Calculated properties

| Compound | Symmetry | System | Method | Remark | Result |
|---|---|---|---|---|---|
| tetragonal Mg2SnGeP4 | #82 | Ge-site vacancy | r2SCAN with HSE06 band edges | - | ZPL energy for hole capture by the -2 charge state 1.58 eV; lattice relaxation energy for hole capture by the -2 charge state 0.63 eV; emission maximum assuming radiative hole capture by a center of charge -2 0.95 eV; PL FWHM (300 K, hole capture, initial charge -2) 0.43 eV |
| a-Se0.54Ga0.26Ge0.2 | - | - | r2SCAN+rVV10 | a learned potential made the glass; this method failed its lab check; its conductivities tend to be low | AF thermal conductivity at 600 K 0.232 W/m·K |
| monoclinic sodium copper thorium selenide Na2Cu2ThSe4 | #12 | - | r²SCAN | - | n-type DOS effective mass 1.1 m_0; effective density of states in the conduction band at 300 K 2.9e+19 per cm³; energy distance from the lowest conduction band to the next 0.64 eV; hole eff. mass 0.89 m_0; hole DOS effective mass 1.9 m_0; N_V (300 K) 6.6e+19 per cm³ |
| triclinic SeS | #1 | (0 0 1) slab, outermost layer a half layer of Se, subsurface S, S, Se and S, from the bulk band edges | HSE | - | surface electron affinity (EA) 3.38 eV |
| CsCl-type CaHg | - | - | DFT-LDA | - | compression modulus 49 GPa |
| tetragonal ordered AlAs0.5P0.5 | #115 | small electron polaron | r²SCAN | no self-trapped carrier was found | trapping energy 0.00 eV |
| monoclinic WSe3O12 | #5 | +1% uniaxial deformation along [001] | r²SCAN | - | energy relative to the unstrained structure 0.624 meV per atom; uniaxial tensile stress (negative in compression) 2.421 GPa |
| monoclinic CeTeO5 | #15 | - | r²SCAN | - | compression modulus 166 GPa |